| crystal | symmetry | method | remark | net magnetic moment [μB per formula unit] |
|---|---|---|---|---|
| BaZnGeO | No. 129 | r2SCAN+rVV10 | - | 0.00 |
| V2NiPt5 | No. 123 | DFT (r2SCAN) | - | 2.3 |
| LaZrSbO6 | No. 149 | r2SCAN+rVV10 | - | 0.00 |
| Cs2TiOF4 | No. 99 | r2SCAN+rVV10 | - | 0.00 |
| Cs2SnGeBr6 | R3m | r2SCAN+rVV10 | - | 0.00 |
| AgMgCdInTe4 | I-4 | r2SCAN+rVV10 | - | 0.00 |
| Hf6CO | No. 163 | DFT (r2SCAN) | - | 0.00 |
| Ca2CoSbO6 | No. 14 | r2SCAN+U | - | 0.00 |
| BaIn2Br4 | No. 5 | r2SCAN+rVV10 | - | 0.00 |
| Mn3Fe3Sn2 | No. 187 | DFT (LDA) | another spin order may be lower | 10.29 |
| Li5TlB4 | No. 25 | DFT (r2SCAN) | - | 0.00 |
| PoSe2 | No. 164 | vdW-DF-cx | - | 0.00 |
| Ba3(AsO4)2 | No. 166 | hybrid DFT (HSE06) | - | 0.00 |
| HoPd6Cu6 | No. 71 | DFT (r2SCAN) | 4f moments left out | 0.00 |
| BiSbAs2 | No. 160 | r2SCAN+rVV10 | - | 0.00 |
| VPtSe2Te2 | No. 187 | r2SCAN+rVV10 | another spin order may be lower | 1.29 |